Computed values

r2SCAN run on indium iridium oxide In6IrO12 (R-3, rhombohedral) finished: net moment per magnetic atom with spins free to turn = 0.00 μB